[DFT (PBEsol)] Cs₂Rb₂TeSe in #11 (remark: doubtful: it relaxed to a cell whose proportions differ from the given one's by over 8%): enthalpy of formation = -1.03 eV atom⁻¹
[r2SCAN+rVV10] CuMgMnPtSe4 in P3m1: enthalpy of formation = -0.74 eV atom⁻¹
[r2SCAN meta-GGA] Rb₂TiV₂O₈ in #100: enthalpy of formation = -2.71 eV atom⁻¹
[r2SCAN meta-GGA] V₂Mn₄Ga₃C₃ in #15: enthalpy of formation = -0.29 eV atom⁻¹
[r2SCAN+U] CeMn2GaO6 in R3: enthalpy of formation = -2.46 eV atom⁻¹
[r2SCAN meta-GGA] Pb₄CdS₅ in #79: enthalpy of formation = -0.69 eV atom⁻¹
[r2SCAN+rVV10] C16H28MnN10O10 in P-1: enthalpy of formation = -0.43 eV atom⁻¹
[r2SCAN+rVV10] Y₅Al₂Bi₂ in #64: enthalpy of formation = -0.77 eV atom⁻¹